DFT results

When Nb2Mn3Sn (space group R-3m) is calculated with r2SCAN meta-GGA, the conventional cell volume (hexagonal axes, 18 atoms) is 282.9 Å³.

We ran r2SCAN meta-GGA on praseodymium cobalt germanide (PrCoGe) (space group P4/nmm) and found that its conventional cell volume (Z = 2) is 122.1 Å³.

When Ge₃SiC₂ (space group P3m1) is calculated with DFT-LDA, the conventional cell volume is 87.18 Å³, the number of formula units Z is 1 and the volume per atom is 14.53 Å³.

We ran r2SCAN meta-GGA on PtZn4 (space group Im-3m) and found that its conventional cell volume (Z = 2) is 187.0 Å³.

We ran r2SCAN meta-GGA on calcium yttrium rhodium germanide (CaYRh₄Ge₄) (space group P4/mmm) and found that its conventional cell volume (Z = 1) is 176.3 Å³.

We ran GGA-PBEsol on W₂CTa (space group R3̄m) and found that its conventional cell volume (hexagonal axes, 12 atoms) is 166.5 Å³.

When KCaGd₂ScHfO₈ (space group P4̄2₁m) is calculated with r2SCAN meta-GGA, the conventional cell volume is 805.8 Å³ and the number of formula units Z is 4.

When the Ca-Ag-In compound Ca₂AgIn (space group P4/mmm) is calculated with OFR2, the conventional cell volume (Z = 1) is 103.7 Å³.

When ordered Ta₁.₅Nb₁.₅Pt (space group Pmm2) is calculated with r2SCAN meta-GGA, the conventional cell volume (8 atoms) is 138.0 Å³ and the volume per atom is 17.25 Å³.

When Sn₄Hg₃PbSe₂Te₆ (space group Pm) is calculated with PET-OMAD-S (machine-learned potential), the conventional cell volume (Z = 1) is 456.8 Å³ and the volume per atom is 28.55 Å³.

When WMo6 (space group C2/m) is calculated with EAM (force field), the conventional cell volume is 219.8 Å³ and the number of atoms in the cell is 14.

We ran r2SCAN meta-GGA on LaMoS3 (space group R-3) and found that its conventional cell volume (hexagonal axes) is 849.3 Å³ and its number of formula units Z is 6.